Computed values

With rVV10, we obtain for hexagonal ordered NbSe1.5Te0.5 (P-6m2) a frequency of the lowest Γ-point optical mode (negative values denote imaginary frequencies) of 11.17 cm-1. Calculations on Pt2AgAu (P2/m) (-1% biaxial strain in the (001) plane) with PET-MAD-S 1.6 (machine-learned potential) yield a frequency of the lowest Γ-point optical mode (negative values denote imaginary frequencies) of 60.27 cm-1. With MACE-MPA-0 (machine-learned potential), we obtain for triclinic copper tungstate (P-1) (remark: not the ground state) a frequency of the lowest Γ-point optical mode (negative values denote imaginary frequencies) of 74.64 cm-1. With rVV10, we obtain for HgCN2 (P21/c) (-2.4% uniaxial strain along [001]) a frequency of the lowest Γ-point optical mode (negative values denote imaginary frequencies) of 29.81 cm-1. With r²SCAN, we obtain for CuGa3As2Se2 (P-4m2) (at 3 GPa) a frequency of the lowest Γ-point optical mode (negative values denote imaginary frequencies) of 55.22 cm-1. Calculations on trigonal CdHgZn2Se4 (P3m1) (at 4 GPa) with HSE yield a frequency of the lowest Γ-point optical mode (negative values denote imaginary frequencies) of 18.03 cm-1. Calculations on monoclinic Cd2Hg2ZnSe5 (Cm) (+1.5% biaxial strain in (001), no Poisson relaxation) with GGA-PBEsol yield a frequency of the lowest Γ-point optical mode (negative values denote imaginary frequencies) of 25.01 cm-1. With GGA-PBEsol, we obtain for yuanjiangite (AuSn) a frequency of the lowest Γ-point optical mode (negative values denote imaginary frequencies) of 53.38 cm-1, a phonon resistivity ρph perpendicular to c at T = 300 K of 9.799 μΩ-cm, a c-axis electron-phonon resistivity at 300 K of 13.67 μΩ-cm, a λe-ph of 0.485 and an electron MFP at 300 K of 10.58 nm. When it is measured, the resistivity is 10 μΩ cm (nickel arsenide structure, 298 K, approximate) and the resistivity is 8 μΩ cm (298 K).